Simulation summary

Formula & Space group & Case & Theory & Remark & Result \\
\hline
Sc3Pd2 & P4/mbm & - & DFT-r2SCAN & - & resistivity–mean free path product along the worst axis 29.5 ×10⁻¹⁶ Ω m² \\
AgCd2AlTe4 & I-42m & tellurium vacancy (V_Te) & DD-RSH-CAM & further charges may be stable & (+2/0) defect level above the top of the valence band 0.83 eV; (+2/0) defect level below the bottom of the conduction band 1.40 eV; (0/−2) defect level above the top of the valence band 1.79 eV; (0/−2) defect level below the bottom of the conduction band 0.44 eV \\